Computed values

Calculations on TiTaIr2GeAs in P-4m2 (temperature: 300) with Boltzmann equation in PET-MAD, on a structure that the potential relaxed and DFT didn't yield a direction-averaged lattice thermal conductivity at 300 K from the phonon BTE with a machine-learning interatomic potential of 15.83 W/mK, a largest principal value of the lattice thermal conductivity tensor at 300 K (machine learning interatomic potential, phonon BTE) of 17.41 W/mK, a lattice contribution to the thermal conductivity at 300 K, minimized over direction (Boltzmann equation, ML interatomic potential) of 12.67 W/mK, a κph anisotropy ratio (max/min, 300 K, MLFF + BTE) of 1.37, a mean phonon thermal conductivity κph at 300 K for isotopically pure material (Boltzmann transport, machine-learned force field) of 16.07 W/mK and a mean relative phonon linewidth at 300 K (BTE, machine-learning potential) of 0.38 %.
With Boltzmann equation in PET-OMat, on a structure that the potential relaxed and DFT didn't, we obtain for Cu2NiV2O7 in R-3c (temperature: 300) a direction-averaged lattice thermal conductivity at 300 K from the phonon BTE with a machine-learning interatomic potential of 2.35 W/mK, a largest principal value of the lattice thermal conductivity tensor at 300 K (machine learning interatomic potential, phonon BTE) of 2.35 W/mK, a lattice contribution to the thermal conductivity at 300 K, minimized over direction (Boltzmann equation, ML interatomic potential) of 2.35 W/mK, a κph anisotropy ratio (max/min, 300 K, MLFF + BTE) of 1.00, a mean phonon thermal conductivity κph at 300 K for isotopically pure material (Boltzmann transport, machine-learned force field) of 2.36 W/mK and a mean relative phonon linewidth at 300 K (BTE, machine-learning potential) of 3.63 %.